Task: estimate the r2SCAN meta-GGA result for Co4ZnGa11 (P2/m).
Answer: elastic constant C<sub>11</sub> 230 GPa, elastic constant C<sub>12</sub> 78.9 GPa, elastic constant C<sub>13</sub> 61.9 GPa, elastic constant C<sub>22</sub> 146 GPa, elastic constant C<sub>23</sub> 82.6 GPa and elastic constant C<sub>33</sub> 219 GPa

Task: estimate the r2SCAN meta-GGA result for the tantalum cobalt zinc boride Ta2Co5ZnB2 (P4/mbm).
Answer: elastic constant C<sub>11</sub> 348 GPa, elastic constant C<sub>12</sub> 121 GPa, elastic constant C<sub>13</sub> 209 GPa, elastic constant C<sub>33</sub> 320 GPa, elastic constant C<sub>44</sub> 166 GPa and elastic constant C<sub>66</sub> 135 GPa

Task: estimate the r2SCAN meta-GGA result for SbB3O6 (C2).
Answer: elastic constant C<sub>11</sub> 222 GPa, elastic constant C<sub>12</sub> 68.7 GPa, elastic constant C<sub>13</sub> 57.9 GPa, elastic constant C<sub>22</sub> 56.2 GPa, elastic constant C<sub>23</sub> 12.0 GPa and elastic constant C<sub>33</sub> 143 GPa

Task: estimate the r2SCAN+rVV10 result for BOS (P1).
Answer: elastic constant C<sub>11</sub> 384 GPa, elastic constant C<sub>12</sub> 16.6 GPa, elastic constant C<sub>13</sub> 11.1 GPa, elastic constant C<sub>22</sub> 15.6 GPa, elastic constant C<sub>23</sub> 16.0 GPa and elastic constant C<sub>33</sub> 22.5 GPa

Task: estimate the r2SCAN meta-GGA result for Ag<sub>2</sub>Au<sub>7</sub> (P-62m).
Answer: elastic constant C<sub>11</sub> 175 GPa, elastic constant C<sub>12</sub> 133 GPa, elastic constant C<sub>13</sub> 106 GPa, elastic constant C<sub>33</sub> 203 GPa and elastic constant C<sub>44</sub> 7.7 GPa

Task: estimate the r2SCAN+rVV10 result for LaAgSn<sub>2</sub>Te<sub>4</sub> (P2/m).
Answer: elastic constant C<sub>46</sub> 12.4 GPa

Q: What does r2SCAN+rVV10 give for Y<sub>4</sub>CuTeSe<sub>2</sub> (P2/m)?
A: The elastic constant C<sub>11</sub> is 115 GPa, the elastic constant C<sub>12</sub> is 38.8 GPa, the elastic constant C<sub>13</sub> is 57.8 GPa, the elastic constant C<sub>22</sub> is 123 GPa, the elastic constant C<sub>23</sub> is 57.0 GPa and the elastic constant C<sub>33</sub> is 102 GPa.

Task: estimate the r2SCAN+rVV10 result for InSiSe<sub>3</sub> (C2/m).
Answer: elastic constant C<sub>44</sub> 17.5 GPa, elastic constant C<sub>55</sub> 15.5 GPa, elastic constant C<sub>66</sub> 14.8 GPa, elastic constant C<sub>15</sub> 14.4 GPa, elastic constant C<sub>25</sub> 4.9 GPa and elastic constant C<sub>35</sub> -2.4 GPa

Task: estimate the r2SCAN+U result for sigma-nickel pyrophosphate.
Answer: elastic constant C<sub>46</sub> -13.7 GPa

Q: What does r2SCAN meta-GGA give for MgRhZn<sub>2</sub> (I4/mmm)?
A: The elastic constant C<sub>11</sub> is 143 GPa, the elastic constant C<sub>12</sub> is 118 GPa, the elastic constant C<sub>13</sub> is 99.6 GPa, the elastic constant C<sub>33</sub> is 174 GPa, the elastic constant C<sub>44</sub> is 75.3 GPa and the elastic constant C<sub>66</sub> is 90.6 GPa.

Task: estimate the r2SCAN meta-GGA result for Ca<sub>3</sub>La<sub>2</sub> (R-3m).
Answer: elastic constant C<sub>11</sub> 42.8 GPa, elastic constant C<sub>12</sub> 14.5 GPa, elastic constant C<sub>13</sub> 5.0 GPa, elastic constant C<sub>33</sub> 47.4 GPa, elastic constant C<sub>44</sub> 8.9 GPa and elastic constant C<sub>14</sub> -6.0 GPa

Q: What does r2SCAN+U give for Ag<sub>2</sub>Mn<sub>3</sub>(P<sub>2</sub>O<sub>7</sub>)<sub>2</sub> (P-1)?
A: The elastic constant C<sub>44</sub> is 24.8 GPa, the elastic constant C<sub>55</sub> is 41.7 GPa, the elastic constant C<sub>66</sub> is 44.3 GPa, the elastic constant C<sub>14</sub> is 6.3 GPa, the elastic constant C<sub>15</sub> is -10.9 GPa and the elastic constant C<sub>16</sub> is 4.3 GPa.